Computed values

Li2TeCl6 (P-31m)
functional: r2SCAN+rVV10
volume of the unit cell (Z = 1): 198.1 Å³

Ti2ZrNbSi4 (Pm)
functional: PET-OMat-S (machine-learned potential)
unit cell volume: 126.1 Å³
number of atoms in the cell: 8

AuAg2Sn4 (C2/m)
functional: PET-OMat-S (machine-learned potential)
volume of the unit cell: 338.6 Å³
number of formula units Z: 2

AsCrO6Th (P-31c)
functional: r2SCAN+U
unit-cell volume: 216.9 Å³
number of formula units Z: 2
volume per atom: 12.05 Å³

tetragonal AgInSe2
functional: MACE-MPA-0 (machine-learned potential)
volume of the conventional unit cell (Z = 4): 466.4 Å³

Al4GaN5 (I-4)
functional: HISS
conventional cell volume: 208.6 Å³
number of atoms in the cell: 20

ScGeSbTe4 (Cmme)
functional: r²SCAN
cell volume (Z = 4): 852.6 Å³

O5SV (P4/nmm)
functional: HSE
volume of the unit cell: 169.3 Å³
number of atoms in the cell: 14

Sr3Zn2O5 (Immm)
functional: GGA-PBEsol
unit-cell volume (20 atoms): 284.5 Å³

MgTaRuCu (F-43m)
functional: vdW-DF3-opt2
unit cell volume (16 atoms): 239.0 Å³
volume per atom: 14.94 Å³

F6K2MgMn (P4/mmm)
functional: PBE+U
unit cell volume: 144.0 Å³
number of formula units Z: 1
volume per atom: 14.40 Å³

CoHfRuZn (F-43m)
functional: HSEsol
unit cell volume: 223.0 Å³
number of atoms in the cell: 16

Fe6MnP4 (P-6m2)
functional: r²SCAN
unit cell volume (11 atoms): 125.8 Å³

MgGeS3 (R-3)
functional: GGA-PBEsol
unit cell volume (hexagonal axes): 564.5 Å³
number of formula units Z: 6

As4Si2Zr3 (P4/nmm)
functional: r²SCAN
unit cell volume (Z = 2): 333.5 Å³
volume per atom: 18.53 Å³

Al2BiLaO6 (P4/mmm)
functional: MACE-MPA-0 (machine-learned potential)
unit cell volume (10 atoms): 110.8 Å³

In6GaSb2As5 (R3m)
functional: GGA-PBEsol
volume of the conventional unit cell (hexagonal axes, 42 atoms): 1228 Å³
volume per atom: 29.23 Å³

Rb2Zn(SeO4)2·6H2O (P21/c)
functional: r²SCAN
unit cell volume: 718.6 Å³
number of atoms in the cell: 62

Ca5Li3Pt3Sr (Cm)
functional: CHGNet 0.3.0 (machine-learned potential)
unit cell volume: 678.4 Å³
number of atoms in the cell: 24

BBrS (Pca21)
functional: HSE06+D3
unit-cell volume: 227.0 Å³
number of formula units Z: 4
volume per atom: 18.92 Å³

Ag2AlCu (Pmmm)
functional: GGA-PBEsol
unit-cell volume: 59.55 Å³
number of formula units Z: 1

MgO3Pb2 (P4mm)
functional: LDA
unit cell volume (12 atoms): 205.7 Å³

GaInN4Sc2 (P21/m)
functional: PET-OMat-S (machine-learned potential)
unit cell volume (16 atoms): 184.1 Å³

GeNi2Te5 (R-3m)
functional: r2SCAN+rVV10
cell volume V (hexagonal axes): 2288 Å³
number of formula units Z: 12
volume per atom: 23.83 Å³